When a Si-on-Be antisite defect (SiBe) in BeSiAsP [Cc] (optimal growth conditions for forming the defect) is calculated with r2SCAN with HSE06 band edges (remark: further charges may be stable), the formation energy with Fermi level at valence band top (charge +2) is -0.61 eV, the formation energy with Fermi level at valence band top (charge +1) is 0.76 eV and the formation energy with Fermi level at valence band top (charge 0) is 2.43 eV.

We ran r²SCAN on ZnMo2O7 [P21] and found that its largest Pockels coefficient is 10.8 pm/V, its largest n3r is 55.5 pm/V and its largest n3r over the permittivity along the field is 6.69 pm/V.